Computed values

At the r2SCAN+rVV10 level, Pa2MnLiSe6 [R3] shows a magnitude of the spin contribution to the manganese magnetic moment in the presence of SOC of 4.33 Bohr magnetons.

At the r2SCAN with HSE06 band edges level, a lanthanum atom occupying a mercury lattice site in ordered Hg0.5Cd0.5O [R-3m] (remark: further charges may be stable) shows a number of unpaired electrons (q = +1) of 0.00 and a number of unpaired electrons (q = 0) of 1.

At the r2SCAN meta-GGA level, AlV2B6 [P6/mmm] shows a rigidity modulus of 203 GPa, a Young's modulus (Y) of 475 GPa, a Poisson ratio (ν) of 0.17, a mass density of 4.47 g/cm^3, a bulk modulus of 230 GPa and a universal anisotropic index of 0.31.

At the r2SCAN+rVV10 and r2SCAN level, Ba2NBr [R-3m] shows a conduction-band Fröhlich electron–phonon coupling constant of 2.52, a binding energy of the electron polaron of 94 meV, a m*_pol (electron) of 0.98 mₑ, a valence-band Fröhlich constant of 4.54, a binding energy of the hole polaron of 175 meV and a ⟨ħω_LO⟩ of 36 meV.

According to r2SCAN meta-GGA, Al2Cr3TiC2 [P3m1] (remark: metallic, and in good metals electrons carry most of the heat) has a B/G of 1.19, a longitudinal sound velocity of 8.13 km/s, a S-wave velocity VS of 5.12 km/s, a mean acoustic wave velocity of 5.64 km/s, a Debye temperature of 736 K and a glass limit of κ_lat of 2.0 W/m-K.

At the PET-OMat-S (machine-learned potential) level, Fe3InAl2 [P4/mmm] shows a shear modulus (VRH average) of 61.16 GPa, an isotropic Young's modulus in the Voigt–Reuss–Hill (VRH) scheme of 154.4 GPa, an elastic stiffness coefficient c11 of 193.2 GPa, an elastic stiffness coefficient c12 of 91.03 GPa, an elastic stiffness coefficient c13 of 74.05 GPa and an elastic stiffness coefficient c33 of 132.7 GPa.

At the r2SCAN+rVV10 level, NaCdCl3 [R-3] shows an electron DOS mass mde of 0.42 mₑ, an effective conduction band density of states (300 K) of 6.9e+18 cm⁻³, an energy distance from the lowest conduction band to the next of 1.34 eV, a hole effective mass mh* of 4.7 mₑ, a valence-band density-of-states effective mass of 14 mₑ and an effective density of states in the valence band at room temperature of 1.3e+21 cm⁻³.

At the r2SCAN meta-GGA level, Nd4Si2O7S3 [I41/amd] shows a S 3p electron count per atom (filled states) of 4.8 and an occupied S 3p band centre relative to the VBM of -1.49 eV.

At the r2SCAN+U level, BaMn(AsO4)2 [C2/m] (at 300 K) shows a median group velocity vg of the heat carriers in the most thermally resistive direction of 1.7 km/s and a median phonon lifetime (heat-carrying modes, minimum-κ direction) of 4.6 ps.

According to r2SCAN meta-GGA, TaCs2Te3O12 [R-3m] has a magnetic moment per atom of 0.0 μB/atom.

According to r2SCAN meta-GGA, Sr2Cu2ZrSe5 [C2/m] (at 300 K) has a median group velocity vg of the heat carriers in the direction of maximum thermal conductivity of 1.5 km/s and a κ-weighted median phonon lifetime for transport along the most conductive direction of 2.9 ps.

According to r2SCAN+SOC, ordered BaTe0.75Se0.25 [Cmmm] has a relaxation-time-normalized electrical conductivity of the undoped crystal at 900 K of 0.00018 ×10¹⁸ per Ω m s.